Computed values

PBEsol run on tetragonal WFe2Ni [P4/mmm, no. 123], (001) in-plane biaxial strain of +0.8% finished: strain normal to the (001) plane = -1.038 %
PBEsol run on tetragonal Mn4FePtNi4 [P4mm, no. 99], (001) in-plane biaxial strain of +0.8% finished: strain normal to the (001) plane = -1.395 %
r²SCAN run on CuInSiS4 [I-4], +0.5% biaxial strain in the (001) plane finished: strain normal to the (001) plane = -0.628 %
r²SCAN run on tetragonal ordered Hf0.5Ti0.5Zr2Si2 [P4/m, no. 83], (001) in-plane biaxial strain of +1% finished: strain normal to the (001) plane = -0.835 %
HSE06 run on monoclinic AgInTe2O8 [C2/m, no. 12], (001) in-plane biaxial strain of +3% finished: strain normal to the (001) plane = -1.805 %
r²SCAN run on tetragonal LaCoP [I41md, no. 109], (001) in-plane biaxial strain of +0.8% finished: strain normal to the (001) plane = -0.742 %
r²SCAN run on tetragonal Sc3Ru2Ga [P4/mmm, no. 123], (001) in-plane biaxial strain of -2% finished: strain normal to the (001) plane = 1.952 %
PBEsol run on tetragonal CoNi5 [P4/mmm, no. 123], (001) in-plane biaxial strain of +1% finished: strain normal to the (001) plane = -1.110 %